Computed values

r2SCAN+rVV10 gives GeAsTe3 in P21/m a unit cell volume (Z = 2) of 286.5 Å³.

HSE06 predicts that LaSiNbO6 in P-31c has a unit cell volume (18 atoms) of 225.3 Å³ and a volume per atom of 12.51 Å³.

PBE predicts that In$_3$PAs$_2$ in P3m1 has a unit cell volume of 340.3 Å³, a number of atoms in the cell of 12 and a volume per atom of 28.35 Å³.

r2SCAN predicts that BaPt2Sb2 in C2/m has a unit cell volume of 487.4 Å³ and a number of formula units Z of 4.

r2SCAN predicts that MoNi$_2$Si$_3$ in Pmc2$_1$ has a unit cell volume of 153.4 Å³ and a number of atoms in the cell of 12.

r2SCAN gives Ti$_4$Zn$_3$Ga in Pmmm a unit cell volume of 123.5 Å³ and a number of atoms in the cell of 8.

r2SCAN gives RhCuAl3 in P3m1 a unit cell volume of 300.4 Å³ and a number of atoms in the cell of 20.

PET-OMAD-S (machine-learned potential) gives SrSn4Se5 in Immm a unit cell volume of 543.6 Å³ and a number of atoms in the cell of 20.

PET-OMat-S (machine-learned potential) predicts that AgInSe$_2$ (silver indium selenide) in Pna2$_1$ has a unit cell volume (16 atoms) of 464.1 Å³ and a volume per atom of 29.01 Å³.

r2SCAN gives Nb$_2$W$_5$ in R$\bar{3}$m a unit cell volume (hexagonal axes) of 344.6 Å³ and a number of formula units Z of 3.

r2SCAN gives Cd$_3$ZnSTe$_3$ in P3m1 a unit cell volume of 247.7 Å³, a number of formula units Z of 1 and a volume per atom of 30.96 Å³.

EAM (force field) gives L12-ordered CoNi$_3$ a unit cell volume (Z = 1) of 43.84 Å³.

r2SCAN predicts that BaPdGa$_2$Ge in I4mm has a unit cell volume (10 atoms) of 218.4 Å³.

r2SCAN predicts that Ta$_5$Cr in C2/m has a unit cell volume (Z = 2) of 204.4 Å³.

LDA predicts that MoReS$_2$Se$_2$ in P3m1 has a unit cell volume of 106.8 Å³, a number of atoms in the cell of 6 and a volume per atom of 17.79 Å³.

PBE gives ordered Zr$_{0.5}$Ti$_{0.5}$N in R$\bar{3}$m a unit cell volume (hexagonal axes) of 130.6 Å³ and a number of atoms in the cell of 12.

r2SCAN+D4 gives ZnAl2 in P-3m1 a unit cell volume of 45.99 Å³ and a number of atoms in the cell of 3.

PET-OMat-S (machine-learned potential) gives InGaAsSb in Pmn2$_1$ a unit cell volume of 237.5 Å³ and a number of formula units Z of 2.

r2SCAN gives BaZn3O4 in I-42m a unit cell volume (16 atoms) of 221.1 Å³.

HSE06 predicts that Ag2InAlSe4 in I-4 has a unit cell volume of 423.8 Å³, a number of formula units Z of 2 and a volume per atom of 26.49 Å³.

r2SCAN gives IrPb$_2$ in C2/m a unit cell volume of 281.4 Å³ and a number of atoms in the cell of 12.

r2SCAN gives MgO in F-43m a unit cell volume of 95.12 Å³ and a number of atoms in the cell of 8.

r2SCAN+rVV10 predicts that LiNp$_2$I$_8$ in P$\bar{1}$ has a unit cell volume of 467.0 Å³, a number of formula units Z of 1 and a volume per atom of 42.45 Å³.

r2SCAN+rVV10 gives Sc2SbS in Pnma a unit cell volume of 349.6 Å³, a number of atoms in the cell of 16 and a volume per atom of 21.85 Å³.

r2SCAN gives CdZrN$_2$ in I4$_1$/amd a unit cell volume of 208.0 Å³ and a number of formula units Z of 4.

r2SCAN predicts that Ta$_{14}$NbW in Cmmm has a unit cell volume (Z = 2) of 572.2 Å³ and a volume per atom of 17.88 Å³.

TPSS predicts that InGa$_3$Al$_2$Sb$_6$ in P3m1 has a unit cell volume (12 atoms) of 367.3 Å³ and a volume per atom of 30.61 Å³.

MACE-MPA-0 (machine-learned potential) predicts that AuSbSe$_2$ in C2/m (remark: doubtful: it relaxed to a cell whose proportions differ from the given one's by over 8%) has a unit cell volume of 200.5 Å³, a number of formula units Z of 2 and a volume per atom of 25.06 Å³.

HSE06 gives TiNbMoIr in F-43m a unit cell volume (Z = 4) of 248.3 Å³ and a volume per atom of 15.52 Å³.

r2SCAN predicts that KTiCd$_5$ in P$\bar{1}$ has a unit cell volume (42 atoms) of 973.1 Å³.

SevenNet-0 (machine-learned potential) predicts that K2PbO3 in Cmcm has a unit cell volume (Z = 4) of 474.1 Å³ and a volume per atom of 19.75 Å³.

PBE predicts that TiVSi in Pnma has a unit cell volume of 173.8 Å³ and a number of atoms in the cell of 12.